cubic BaSnO3 in Pm-3m, Ba 3d core level, reference: barium, in space group 229; DFT (r2SCAN); binding energy from the valence band top 777.70 eV; binding energy shift -2.80 eV; initial state part of the shift -4.69 eV; screening part of the shift 1.89 eV
Al2Mo3O12 in Pbcn, O 1s core level; hybrid DFT (HSE06); binding energy from the valence band top 526.97 eV
ZnBe2S3 in Fdd2, No. 43, XPS Be 1s signal, reference: beryllium, in space group 194; DFT (r2SCAN); binding energy from the valence band top 111.81 eV; binding energy shift 0.01 eV; initial state part of the shift -0.85 eV; screening part of the shift 0.86 eV
chalcopyrite copper indium telluride, XPS In 3d5/2 signal; hybrid DFT (HSE06); binding energy from the valence band top 441.95 eV
magnesium germanium arsenide (MgGeAs2) in I-42d, No. 122, XPS Ge 3d5/2 signal; hybrid DFT (HSE06); binding energy from the valence band top 29.13 eV
zirconium(IV) sulfide (ZrS2) in P63mc, No. 186, XPS Zr 3d signal, reference: zirconium, in space group 194; DFT (r2SCAN); binding energy from the valence band top 180.32 eV; binding energy shift 1.52 eV; initial state part of the shift 0.42 eV; screening part of the shift 1.10 eV
potassium tetrafluorocobaltate(II) (K2CoF4) in C2/m, No. 12, XPS K 2p3/2 signal; r2SCAN+U; binding energy from the valence band top 293.93 eV
tetragonal PTO, XPS O 1s signal, reference: IrO2, in space group 136; DFT (r2SCAN); binding energy from the valence band top 528.43 eV; binding energy shift -1.57 eV; initial state part of the shift -2.51 eV; screening part of the shift 0.95 eV
delafossite silver gallium oxide in R-3m, No. 166, XPS Ag 3d signal, reference: silver, in space group 225; DFT (r2SCAN); binding energy from the valence band top 367.56 eV; binding energy shift -0.74 eV; initial state part of the shift -1.48 eV; screening part of the shift 0.74 eV
scheelite gadolinium vanadate, XPS O 1s signal, reference: IrO2, in space group 136; DFT (r2SCAN); binding energy from the valence band top 527.76 eV; binding energy shift -2.24 eV; initial state part of the shift -3.38 eV; screening part of the shift 1.14 eV
InGaO3 in R-3, No. 148, XPS In 3d5/2 signal; hybrid DFT (HSE06); binding energy from the valence band top 439.22 eV
Zn8Se7S in F-43m, No. 216, XPS Se 3d signal, reference: 2H-NbSe2, in space group 194; DFT (r2SCAN); binding energy from the valence band top 53.44 eV; binding energy shift 0.34 eV; initial state part of the shift -0.47 eV; screening part of the shift 0.81 eV
ScGa7N8 in Cm, No. 8, XPS Ga 2p signal, reference: gallium, in space group 64; DFT (r2SCAN); binding energy from the valence band top 1115.37 eV; binding energy shift -1.03 eV; initial state part of the shift -2.46 eV; screening part of the shift 1.43 eV
rutile MgF2 in P42/mnm, Mg 2p core level, reference: magnesium, in space group 194; DFT (r2SCAN); binding energy from the valence band top 47.29 eV; binding energy shift -2.21 eV; initial state part of the shift -5.70 eV; screening part of the shift 3.49 eV
Ba3TiO5 in I4/mcm, No. 140, XPS Ti 2p signal, reference: titanium, in space group 194; DFT (r2SCAN); binding energy from the valence band top 455.15 eV; binding energy shift 1.35 eV; initial state part of the shift -1.01 eV; screening part of the shift 2.36 eV
Mg3CdTe4 in P-43m, No. 215, XPS Te 3d signal, reference: NiTe2, in space group 164; DFT (r2SCAN); binding energy from the valence band top 571.60 eV; binding energy shift -1.02 eV; initial state part of the shift -2.32 eV; screening part of the shift 1.30 eV
Ba3V4O13 in C2/c, Ba 3d core level, reference: barium, in space group 229; DFT (r2SCAN); binding energy from the valence band top 777.89 eV; binding energy shift -2.61 eV; initial state part of the shift -4.84 eV; screening part of the shift 2.23 eV
dolomite-type CaSn(BO3)2, XPS B 1s signal, reference: ZrB2, in space group 191; DFT (r2SCAN); binding energy from the valence band top 188.98 eV; binding energy shift 1.08 eV; initial state part of the shift -1.84 eV; screening part of the shift 2.93 eV
quicklime (CaO), XPS O 1s signal, reference: IrO2, in space group 136; DFT (r2SCAN); binding energy from the valence band top 527.50 eV; binding energy shift -2.50 eV; initial state part of the shift -4.26 eV; screening part of the shift 1.75 eV
Ruddlesden-Popper Ba2ZrO4 in I4/mmm, Zr 3d core level, reference: zirconium, in space group 194; DFT (r2SCAN); binding energy from the valence band top 179.12 eV; binding energy shift 0.32 eV; initial state part of the shift -1.91 eV; screening part of the shift 2.23 eV
ilmenite zinc metastannate, XPS O 1s signal, reference: IrO2, in space group 136; DFT (r2SCAN); binding energy from the valence band top 528.26 eV; binding energy shift -1.74 eV; initial state part of the shift -3.23 eV; screening part of the shift 1.48 eV
Ba4Zr3TiO12 in I4mm, No. 107, XPS O 1s signal, reference: IrO2, in space group 136; DFT (r2SCAN); binding energy from the valence band top 527.62 eV; binding energy shift -2.38 eV; initial state part of the shift -3.72 eV; screening part of the shift 1.34 eV
Ge2SeS in P21/m, No. 11, XPS S 2p signal, reference: 2H-TaS2, in space group 194; DFT (r2SCAN); binding energy from the valence band top 161.50 eV; binding energy shift 0.69 eV; initial state part of the shift 0.62 eV; screening part of the shift 0.07 eV
Ca2TiSiO6 in Fm-3m, Si 2p core level, reference: silicon, in space group 227; DFT (r2SCAN); binding energy from the valence band top 100.34 eV; binding energy shift 1.55 eV; initial state part of the shift -0.01 eV; screening part of the shift 1.56 eV
Mg2In2Se5 in P-3m1, No. 164, XPS In 3d5/2 signal; hybrid DFT (HSE06); binding energy from the valence band top 441.74 eV
Ag2SeO4 in Fddd, O 1s core level, reference: IrO2, in space group 136; DFT (r2SCAN); binding energy from the valence band top 530.18 eV; binding energy shift 0.18 eV; initial state part of the shift -1.38 eV; screening part of the shift 1.56 eV